Calculated properties

AsGaInSb in Cc was studied in PET-OMAD-S (machine-learned potential), where its volume of the unit cell equals 451.2 Å³ and its number of formula units Z equals 4.
AgCu2Sn4 in R-3m was studied in r2SCAN+SOC, where its volume of the unit cell (hexagonal axes) equals 447.9 Å³, its number of formula units Z equals 3 and its volume per atom equals 21.33 Å³.
ScZr2Al3 in Imma was studied in DFT (PBEsol), where its volume of the unit cell (Z = 4) equals 450.7 Å³.
SSe2TeZr2 in Pm was studied in PBE+D3(BJ), where its volume of the unit cell (6 atoms) equals 150.0 Å³.
Al4AsPSb2 in R3m was studied in PET-OMAD-S (machine-learned potential), where its volume of the unit cell (hexagonal axes, 24 atoms) equals 604.3 Å³.
Within r2SCAN meta-GGA, InPdSn2 in Cmce is found to have a volume of the unit cell (32 atoms) of 722.6 Å³.
Within DFT (PBEsol), MoTa5 in P2/m is found to have a volume of the unit cell of 103.2 Å³ and a number of formula units Z of 1.
Within HSEsol, Cs2HgThI6 in Fm-3m is found to have a volume of the unit cell of 2199 Å³ and a number of formula units Z of 4.
LaNi2Rh in R-3m was studied in r2SCAN meta-GGA, where its volume of the unit cell (hexagonal axes) equals 218.5 Å³ and its number of atoms in the cell equals 12.
L12 Fe3Ga in Pm-3m was studied in DFT-LDA, where its volume of the unit cell (4 atoms) equals 44.65 Å³.
In4Se3S in P3m1 was studied in r2SCAN+rVV10, where its volume of the unit cell equals 230.5 Å³ and its number of formula units Z equals 1.
Hf3O8Ti in Cmmm was studied in DFT (PBE), where its volume of the unit cell (24 atoms) equals 255.6 Å³.
Al2As2In3P3 in Cm was studied in DFT (PBEsol), where its volume of the unit cell equals 494.2 Å³ and its number of formula units Z equals 2.
Within r2SCAN+U+rVV10, Cl4CrV in C2/c is found to have a volume of the unit cell of 535.2 Å³ and a number of formula units Z of 4.
Si4TiZr in F222 was studied in DFT (PBE), where its volume of the unit cell (24 atoms) equals 372.0 Å³.
β-Co was studied in EAM (force field), where its volume of the unit cell equals 44.69 Å³ and its number of atoms in the cell equals 4.
Within DFT (PBEsol), AlNi2Ru4Si3Ti2 in I4mm is found to have a volume of the unit cell of 303.8 Å³, a number of atoms in the cell of 24 and a volume per atom of 12.66 Å³.
Within SOGGA, In6Pd in P4/mmm is found to have a volume of the unit cell (7 atoms) of 165.0 Å³ and a volume per atom of 23.57 Å³.
Within DFT (PBE), TaNbCN in P4/mmm is found to have a volume of the unit cell of 43.98 Å³ and a number of formula units Z of 1.
GeP4Rb4Se12 in Pca2_1 was studied in r2SCAN+rVV10, where its volume of the unit cell (84 atoms) equals 2503 Å³.
CoSi4Ti2W in Pm was studied in MACE-MPA-0 (machine-learned potential), where its volume of the unit cell equals 109.4 Å³ and its number of formula units Z equals 1.
Within r2SCAN meta-GGA, CaLaMgO6Ta in P2_1 is found to have a volume of the unit cell of 246.0 Å³ and a number of formula units Z of 2.
LaAg2SnGe in I4mm was studied in r2SCAN meta-GGA, where its volume of the unit cell equals 227.7 Å³ and its number of atoms in the cell equals 10.
Within r2SCAN meta-GGA, Al2MnSi in P6_3/mmc is found to have a volume of the unit cell (Z = 2) of 109.0 Å³.
Within r2SCAN+rVV10, BiInSe in Pnma is found to have a volume of the unit cell (12 atoms) of 367.8 Å³.
Cu3Ta in Pmmn was studied in BEEF-vdW, where its volume of the unit cell equals 109.1 Å³ and its number of atoms in the cell equals 8.
Within r2SCAN meta-GGA, La2RuIn3 in P63/mmc is found to have a volume of the unit cell (12 atoms) of 293.2 Å³.
CaHf5Pd in P2_1/m was studied in r2SCAN meta-GGA, where its volume of the unit cell equals 963.5 Å³, its number of formula units Z equals 6 and its volume per atom equals 22.94 Å³.
C2TaZr in P-3m1 was studied in DFT (PBEsol), where its volume of the unit cell (Z = 3) equals 141.3 Å³.
Within r2SCAN meta-GGA, TmCo4B in P6/mmm is found to have a volume of the unit cell (Z = 2) of 144.2 Å³.
L21 Ag2InTm was studied in DFT (PBEsol), where its volume of the unit cell (16 atoms) equals 327.1 Å³ and its volume per atom equals 20.44 Å³.
At4Cs3Fr in Im-3m was studied in r2SCAN+D3(BJ)-ATM, where its volume of the unit cell (Z = 2) equals 829.7 Å³.